r2SCAN+U run on tetragonal Ba2FeO3F (P4/nmm) finished: electron mass (in the ab plane) = 25 m_e
r2SCAN+SOC run on tetragonal Ti3Ni4Bi2Sb2 (I-42m), holes (remark: The undoped crystal's own electrons and holes change the coefficient by 10 μV/K or more up to 10¹⁹ per cm³ at 600 K and up to 10²⁰ at 900 K, and the second set's often at heavier doping and lower temperature too. Those values, of which some even have their sign reversed, hang on the gap, and on giving electrons and holes the same relaxation time. HSE06 gives these bands a gap of 0.63 eV) finished: highest power factor over relaxation time (300 K) = 8.8 ×10¹⁰ W/(m K² s), highest power factor over relaxation time (600 K) = 19 ×10¹⁰ W/(m K² s), highest power factor over relaxation time (900 K) = 32 ×10¹⁰ W/(m K² s)
DFT-r2SCAN run on rhombohedral Pd2ZnIn4 (R-3m) finished: field gradient Vzz (Pd) = -3.05 ×10²¹ V/m², field gradient's asymmetry (Pd) = 0.00, quadrupole coupling size (Pd) = 48.6 MHz, highest NQR line (Pd) = 14.6 MHz, field gradient Vzz (Zn) = -7.88 ×10²¹ V/m², field gradient's asymmetry (Zn) = 0.00
DFT-r2SCAN run on monoclinic SrSc2Si3O10 (P21/m) finished: isochoric specific heat at 298 K = 0.633 J/(g K)
r2SCAN+rVV10 run on monoclinic Ag2BrClF (C2/m) finished: computed band gap = 0.00 eV
PBE0 run on baddeleyite (ZrO2), N_O–Ti_Zr finished: binding energy (positive if they attract) (N_O(+4) + Ti_Zr(0) → N_O–Ti_Zr(+4)) = 0.75 eV, binding energy (positive if they attract) (N_O(+2) + Ti_Zr(0) → N_O–Ti_Zr(+2)) = 0.67 eV, binding energy (positive if they attract) (N_O(-1) + Ti_Zr(0) → N_O–Ti_Zr(-1)) = 0.12 eV, binding energy (positive if they attract) (N_O(-1) + Ti_Zr(-1) → N_O–Ti_Zr(-2)) = -0.27 eV
r2SCAN+rVV10 run on orthorhombic Ca4Ru (Ibam) finished: layer spacing in the crystal = 7.16 Å, shortest contact between layers = 3.89 Å
r2SCAN+rVV10 run on trigonal SrMg2BiSb (P3m1) finished: volume = 30.8 Å³ per atom
r2SCAN with HSE06 band edges run on sulvanite-type Cu3TaS4 (P-43m), Ta vacancy, in the growth that favours it most finished: formation energy with Fermi level at valence band top (charge -2) = 5.47 eV, formation energy with Fermi level at valence band top (charge -4) = 11.36 eV
HSE12s run on Ti5Rh3 (Im-3m) finished: computed band gap = 0.00 eV
DFT-r2SCAN run on tetragonal Y2Rh5InGe2 (P4/mbm) finished: interband ε2 (3 eV) = 10, interband ε2 (5 eV) = 8.9
DFT-HSE06 run on trigonal YAlTeO6 (P-31c) finished: computed least direct gap = 5.76 eV, computed band gap with spin-orbit coupling = 5.64 eV, computed least direct gap with spin-orbit coupling = 5.76 eV
DFT-r2SCAN run on Sc2Rh3In (P4/mmm) finished: states at the Fermi level = 0.30 per eV per atom
DFT-HSE06 run on AgAlGeS4 (I-4) finished: computed band gap = 3.36 eV
DFT-r2SCAN run on orthorhombic Ti4Ru3Cu (Pmmm) finished: mean Bader basin volume (Ti) = 9.6 Å³, mean Bader basin volume (Ru) = 20.3 Å³, mean Bader basin volume (Cu) = 16.0 Å³
r2SCAN+U run on orthorhombic CaMo2O4 (Pmmn) finished: nearest neighbours (Mo–O) = 2.11 Å, nearest neighbours (Ca–O) = 2.29 Å
r2SCAN+rVV10 run on trigonal KGaThBr6 (P-31c) finished: energy above hull = 74 meV/atom, cohesive energy = 3.76 eV/atom, density = 4.02 g/cm³, formation energy with spin-orbit coupling = -1.625 eV/atom
r2SCAN+rVV10 run on amorphous zirconium tantalum hafnium oxide (Zr0.54Ta0.27Hf0.19O2.135) (remark: a learned potential made the glass; this method failed its lab check; its conductivities tend to be low) finished: Allen-Feldman thermal conductivity (100 K) = 0.426 W/(m K), Allen-Feldman thermal conductivity (150 K) = 0.606 W/(m K), Allen-Feldman thermal conductivity (200 K) = 0.739 W/(m K), Allen-Feldman thermal conductivity (250 K) = 0.835 W/(m K), Allen-Feldman thermal conductivity (400 K) = 0.989 W/(m K), Allen-Feldman thermal conductivity (500 K) = 1.04 W/(m K)
r2SCAN+U+rVV10 run on rhombohedral MgNi3F8 (R-3m) finished: vibrational free energy (50 K) = 57 meV/atom, vibrational free energy (100 K) = 55 meV/atom, vibrational free energy (200 K) = 46 meV/atom, vibrational free energy (298 K) = 29 meV/atom, vibrational free energy (600 K) = -62 meV/atom, vibrational free energy (1000 K) = -240 meV/atom
HSE06+SOC run on monoclinic BaIn2F8 (C2/m), holes (remark: The holes are so heavy that they may hop rather than move in bands, which the calculation assumes) finished: Seebeck coefficient at 600 K (doping 1e+18 per cm³) = 796 μV/K, Seebeck coefficient at 600 K (doping 1e+19 per cm³) = 598 μV/K, Seebeck coefficient at 600 K (doping 1e+20 per cm³) = 399 μV/K, Seebeck coefficient at 600 K (doping 1e+21 per cm³) = 197 μV/K
DFT-PBEsol run on hexagonal CaAu2In (P63/mmc), (10-10) face, thickness t = 12.2 Å finished: surface energy = 1.10 J/m²
DD-RSH-CAM with spin-orbit coupling run on tetragonal CsGaTe2 (I4/mcm) finished: computed band gap = 1.86 eV
DFT-r2SCAN run on AgCd3 (I4/mmm), (110) surface finished: work function = 4.17 eV
r2SCAN+rVV10 run on orthorhombic Ba2LaMnTe5 (Cmc21) finished: elastic constant (C44) = 13.0 GPa, elastic constant (C55) = 28.1 GPa, elastic constant (C66) = 15.0 GPa
DFT-r2SCAN run on hexagonal Ti2Ta3Ge3 (P63/mcm) finished: volume = 16.1 Å³ per atom
DFT-r2SCAN run on trigonal LaGa2H2 (P-3m1), (10-11) face finished: work function = 4.00 eV
DFT-r2SCAN run on hexagonal Lu2CN2O2 (P63/mmc) finished: mean electron mass = 0.62 electron masses
DFT-r2SCAN run on Rh2GaB2 (I4/mmm) finished: field gradient Vzz (B) = -1.06 ×10²¹ V/m², field gradient's asymmetry (B) = 0.00, quadrupole coupling size (B) = 1.04 MHz, highest NQR line (B) = 0.518 MHz
DFT-r2SCAN run on BaMg2Hf2O7 (I4/mmm) finished: rms displacement at 298 K (O, c) = 0.084 Å, rms displacement at 298 K (O, perpendicular to c) = 0.078 Å
DFT-r2SCAN run on monoclinic K2CuP4O12 (Cc) finished: net moment = 0.05 μB per atom
DFT-HSE06 run on W0.875Cr0.125Te2 (P63/mmc), random alloy finished: computed band gap = 0.59 eV
r2SCAN+rVV10 run on triclinic C6H5O2N (P-1) finished: distance to the next valence band = 0.05 eV